Simulation summary

Formula  Symmetry  Method  Result
tetragonal Ni3RhZr8  P422  r²SCAN  unit cell volume (12 atoms) 223.8 Å³
trigonal Pb2CdS2Se  P3m1  HSE12  unit cell volume (6 atoms) 151.1 Å³
cubic Na3SbTe3  P213  r2SCAN+rVV10  unit cell volume (Z = 4) 865.8 Å³
orthorhombic Lu2Cu2SrPbS6  Amm2  MACE-MPA-0 (machine-learned potential)  unit cell volume 507.8 Å³; number of formula units Z 2
hcp Mg  P63/mmc  PBE  unit cell volume 45.55 Å³; number of atoms in the cell 2
orthorhombic Mg2CdSnSe4  Pmm2  PBEsol  unit cell volume (8 atoms) 179.7 Å³
RuVO4  Cmmm  PET-MAD-S 1.6 (machine-learned potential)  unit cell volume (12 atoms) 120.1 Å³
monoclinic W2Ti2STe7  Cm  rev-vdW-DF2  unit cell volume 607.6 Å³; number of formula units Z 2